Calculated properties

compound & symmetry & case & method & result \\
\hline
Rh$_2$OS$_2$ & P3$_2$21, #154 & - & PET-MAD, harmonic, on a structure that the potential relaxed and DFT didn't & ratio of the lowest phonon gap's upper edge to its lower (1 if there is no gap) by a learned potential 1.12; zero-point energy by a learned potential 59.7 meV per atom; vibrational entropy at 298 K by a learned potential 97.0 J/(mol K) \\
La2In3N5 & Pmn21 & - & PET-MAD, harmonic, on a structure that the potential relaxed and DFT didn't & ratio of the lowest phonon gap's upper edge to its lower (1 if there is no gap) by a learned potential 1; zero-point energy by a learned potential 53.1 meV per atom; vibrational entropy at 298 K by a learned potential 254 J/(mol K) \\
PbNb$_5$Zr$_2$ & P4/mmm, #123 & - & a learned potential, harmonic, on a structure that the potential relaxed and DFT didn't & ratio of the lowest phonon gap's upper edge to its lower (1 if there is no gap) by a learned potential 1; zero-point energy by a learned potential 26.1 meV per atom; vibrational entropy at 298 K by a learned potential 296.8 J/(mol K) \\
SrBa$_2$As$_2$ & P2$_1$/c, #14 & - & a learned potential, harmonic, on a structure that the potential relaxed and DFT didn't & ratio of the lowest phonon gap's upper edge to its lower (1 if there is no gap) by a learned potential 1; zero-point energy by a learned potential 18.9 meV per atom; vibrational entropy at 298 K by a learned potential 230.5 J/(mol K) \\
CaGa5Si3 & P21/m & - & PET-MAD, harmonic, on a structure that the potential relaxed and DFT didn't & ratio of the lowest phonon gap's upper edge to its lower (1 if there is no gap) by a learned potential 1; zero-point energy by a learned potential 37.2 meV per atom; vibrational entropy at 298 K by a learned potential 296.1 J/(mol K) \\
ZnCa$_2$As$_2$ & Cmc2$_1$, #36 & element: Zn & a learned potential, harmonic, on a structure that the potential relaxed and DFT didn't & ratio of the lowest phonon gap's upper edge to its lower (1 if there is no gap) by a learned potential 1; zero-point energy by a learned potential 29.4 meV per atom; vibrational entropy at 298 K by a learned potential 172.0 J/(mol K); mean frequency of Zn's vibrations by a learned potential 137 cm⁻¹; root-mean-square displacement of Zn along one axis at 298 K by a learned potential 0.104 Å \\
RuBa$_3$O$_5$ & Pnnm, #58 & - & PET-OMat, harmonic, on a structure that the potential relaxed and DFT didn't & ratio of the lowest phonon gap's upper edge to its lower (1 if there is no gap) by a learned potential 1.08; zero-point energy by a learned potential 43.3 meV per atom; vibrational entropy at 298 K by a learned potential 256.5 J/(mol K) \\
TiHfNi$_2$Sm$_4$O$_{12}$ & P2$_1$/m, #11 & - & a learned potential, harmonic, on a structure that the potential relaxed and DFT didn't & ratio of the lowest phonon gap's upper edge to its lower (1 if there is no gap) by a learned potential 1; zero-point energy by a learned potential 59.6 meV per atom; vibrational entropy at 298 K by a learned potential 432 J/(mol K) \\